Computed values

Q: What does r2SCAN+U give for iron(II) selenate in Pnma?
A: The energy offset ΔE to the next same-spin valence band is 0.00 eV.

Measurements on Th2Cu (I4/mcm) find a band gap of 0 eV (a metal, no gap).
Q: What does r²SCAN give for intermetallic Th2Cu in I4/mcm?
A: The calculated band gap including spin-orbit coupling is 0.00 eV.

Q: What does r2SCAN+rVV10 give for stannite Cu2HgSiTe4 in I-42m?
A: The average volume per atom is 28 A^3/atom.

Q: What does r²SCAN give for the thulium cobalt silicide TmCoSi2 in Cmcm?
A: The avg. Bader charge (Tm) is 1.64 e, the avg. Bader charge (Co) is -1.10 e and the avg. Bader charge (Si) is -0.27 e.

Q: What does r²SCAN give for Li2NbPN4 in Pc?
A: The volumetric mass density is 3.57 g cm⁻³, the E_hull (compound itself excluded from the hull) is 65 meV per atom and the crystal binding energy relative to isolated atoms is 5.00 eV atom⁻¹.

Q: What does HSE give for SrIn in R-3m (started as CuPt type)?
A: The average volume per atom is 37 A^3/atom.

Q: What does r²SCAN give for BaAlSn in Pnma?
A: The EFG tensor eigenvalue V_zz for Ba is 2.90 ×10²¹ V/m², the electric field gradient asymmetry η at the barium nucleus is 0.29, the Ba quadrupolar coupling constant C_Q (absolute value) is 16.6 MHz, the highest Ba NQR frequency is 8.41 MHz, the EFG tensor eigenvalue V_zz for Al is 1.13 ×10²¹ V/m² and the electric field gradient asymmetry η at the aluminum nucleus is 0.40.

Q: What does r²SCAN give for MgCu in Pm-3m?
A: The n(Cu 3d) per atom summed over filled states is 9.9 and the barycentre of the filled part of the Cu 3d band referenced to the Fermi energy is -3.18 eV.